Computed values

crystal  space group  functional  orbital magnetic moment of the most magnetic atom (r2SCAN) [μB]
OsThCrO6  P312, trigonal  r2SCAN with spin-orbit coupling in second variation  -0.032